DFT results

Formula	Symmetry	Case	Functional	Remark	Electron band mass [m₀]
Na3LaU2N6	C2/m	-	r²SCAN	-	5.50
SrYGa	Pnma, #62	-	r²SCAN	-	0.32
SrCuInP2	C2/m, #12	-	r²SCAN	-	0.40
Zn3CrN4	Pmn21, #31	-	r²SCAN	-	2.00
Sn4S3Te	C2/m, #12	-	TASK	doubtful: the gap is so narrow that the bands may be inverted	0.12
CsRb3Mg2Sn2	Pm, #6	-	r²SCAN	-	0.32
CsLiHfBr4Cl2	C2, #5	-	SG4	doubtful	2.85
delta-Er2S3	P21/m	-	r²SCAN	-	0.63
Na2TeO4	I-42m, #121	-	r2SCAN+D3(BJ)-ATM	-	0.64
BaSr2Mg3O6	C2, #5	+1.5% shear deformation between [100] and [010]	PBEsol	-	0.39
LaFCl2	R3m, #160	uniaxially strained by +1.5% along [1-100]	PBEsol+D3	doubtful: it relaxed to a cell whose proportions differ from the given one's by over 8%	8.00
KBaFeO3	Cmce, #64	-	r2SCAN+U	-	36.00
Fe2SiO4	Pnma	-	r2SCAN+U	-	2.20
ScAl4Sb2P3	P1, #1	-	LDA	-	0.54
PtSi3P2	P1	-	HSE06 with spin-orbit coupling where it matters, over all directions	-	0.26
CaPb2Br2Cl4	Cm	-	vdW-DF-C09	-	0.59
H3PS4	Cm, #8	-	HSE06+D3	doubtful	1.73
BaPuF5	P4/mmm, #123	-	r²SCAN	-	38.00
AcZnSnH	P3m1, #156	-	r²SCAN	-	0.44
Sr4Th3PuN8	R-3m	-	r²SCAN	-	8.50
CsEr5S8	C2/m, #12	-	r2SCAN+rVV10	-	0.60
In3GaAl2As6	Cm, #8	-	TASK	-	0.10
C16H16ClNO2	P-1, #2	-	r2SCAN+rVV10	-	14.00
Sn3As4	P-43m, #215	-	r2SCAN+rVV10	-	0.28
Ca3MnCl8	R-3m, #166	-	r2SCAN+U+rVV10	-	1.00
pekovite (SrSi2B2O8)	-	-	r²SCAN	-	0.53
Ga2Sc4N3P3	P3m1, #156	-	GAM	-	0.34
Sr2SnO(PO4)2	C2/c, #15	-	r²SCAN	-	0.70
Eu(BH4)3	Fm-3c	-	r²SCAN	-	22.00
Sb2SeS2	Pnma, #62	-	r2SCAN+rVV10	-	0.23
BaPd2Se4	P21/m, #11	-	r2SCAN+rVV10	-	0.68
YbH2	Pnma, #62	-	r²SCAN	-	0.76